First-principles data

Within DD-r²SCANH with spin-orbit coupling, rhombohedral Li₆LaSb₃ in R3̄m is found to have an excess of the least direct gap over the band gap by DD-r2SCANH of 0.66 eV.